GaAl₅IrCa (P4mm) / DFT (LDA) (remark: doubtful: it includes the strain energy of another functional's geometry) / mixing enthalpy with respect to P4/mmm CaIrGa₆ and P4/mmm CaIrAl₆: -81.51 meV atom⁻¹